| formula | symmetry | functional | minimum direct gap minus fundamental gap from HSE06 with spin-orbit coupling [eV] | spin–orbit lowering of the HSE06 gap Eg [eV] |
|---|---|---|---|---|
| calcium mercury tin oxide (CaHgSn2O6) | #31 | HSE06 with spin-orbit coupling | 0.04 | 0.05 |